Computed values

Crystal, Symmetry, Method, Remark, Result
F₂IKPb, "I4mm, #107", HSE06+D3, -, net magnetic moment 0.00 μB per formula unit
GeInTe₃, "P-31m, #162", rev-vdW-DF2, -, net magnetic moment 0.00 μB per formula unit
C₂Fe₄SeSn, "P-6m2, #187", rMS-RPBEl, another spin order may be lower, total magnetic moment per formula unit 4.65 μB
calcite-type AlBO₃, -, DFT-r2SCAN, -, total magnetic moment per formula unit 0.00 μB
FeMoO3, P-1, r2SCAN+U, the magnetic order is undecided, magnetic moment 0.00 μB/formula unit
F₂HgTl, "C2/m, #12", rev-vdW-DF2, -, total magnetic moment per formula unit 0.00 μB
HfMnSi, "Pnma, #62", DFT-r2SCAN, -, magnetic moment 0.00 μB per formula unit
Cd₁₃Cl₃₈LiTi₆, "P1, #1", r2SCAN+U+rVV10, the magnetic order is undecided, net moment per formula unit 4.32 μB
MgNb2N4, C2/m, DFT-r2SCAN, -, net magnetic moment per f.u. 0.00 μB
Nd₄Te₃, "I-43d, #220", r2SCAN+rVV10, 4f moments left out, total magnetic moment 0.00 μB per formula unit
orthorhombic CrO₃Sm, -, DFT-HSE06, in its own antiferromagnetic order; 4f moments left out, total spin moment 0.00 μB/formula unit
LiNa₇, "Pm-3, #200", DFT-r2SCAN, -, net magnetic moment 0.00 μB per formula unit
AlCeCu, "P-62m, #189", DFT-HSE06, -, total spin moment per formula unit 1.15 μB
LaNbS₆Sc₂, "C2/m, #12", r2SCAN+rVV10, -, total magnetic moment 0.00 μB per formula unit
scheelite-type KO₄Re, -, r2SCAN+rVV10, -, total magnetic moment 0.00 μB/formula unit
Ir₄Rh, "I4/m, #87", DFT-r2SCAN, -, magnetic moment 0.00 μB/formula unit
In2S3, Ia-3, r2SCAN+rVV10, -, magnetic moment per formula unit 0.00 μB
CrIrO₆Sr₂, "P4/mmm, #123", DFT-r2SCAN, -, total spin moment 0.00 μB per formula unit
Co₃Ni₅, "P4/mmm, #123", DFT-PBEsol, another spin order may be lower, total spin moment 8.16 μB/formula unit
PuSn₂, "Cmmm, #65", PBEsol+SOC, -, net magnetic moment 0.00 μB/formula unit
CoCu, "Cmmm, #65", DFT-r2SCAN, another spin order may be lower, total spin moment 1.8 μB per formula unit
AlFe₈Sc₃, "R3m, #160", DFT-r2SCAN, the magnetic order is undecided, magnetic moment 0.00 μB/formula unit
AcFS, "P4/nmm, #129", DFT-r2SCAN, -, magnetic moment 0.00 μB per formula unit
BiLaO₂S, "P3m1, #156", DFT-r2SCAN, -, magnetic moment 0.00 μB/formula unit
Ba₃O₇Sr₄, "R-3m, #166", DFT-r2SCAN, -, total spin moment 0.00 μB/formula unit
NaO₆U₂, "R3, #146", r2SCAN+U, the magnetic order is undecided, net moment 1.00 μB/formula unit
Cd₇In₃Rb₃Sb₁₃Tl, "Cm, #8", r2SCAN+rVV10, -, magnetic moment 0.00 μB/formula unit
CrFeIr, P-6m2, DFT-r2SCAN, -, total spin moment 0.00 μB/formula unit
PtSiTi, "F-43m, #216", DFT-PBEsol, -, total spin moment 0.20 μB/formula unit
SbTe₅, "P2/m, #10", optB86b-vdW, -, net moment 0.00 μB/formula unit
GaO₆Sr₂Ta, "R-3, #148", DFT-HSE06, -, net moment 0.00 μB/formula unit
Cu₄Gd₄K₂S₉, "C2/m, #12", DFT-r2SCAN, -, total spin moment 0.00 μB per formula unit